1. ScClI2 [C2/m]: vdW-DF3-opt1 calculated band gap 1.85 eV
2. sodium aluminum tin sulfide NaAlSnS$_4$ [I$\bar{4}$]: HSE06 calculated band gap 3.88 eV